DFT results

Fe6AlGe (P4/mmm)
functional: GGA-PBEsol
minority-spin electron-phonon coupling constant λ: 0.38
minority-spin transport electron-phonon coupling constant: 0.38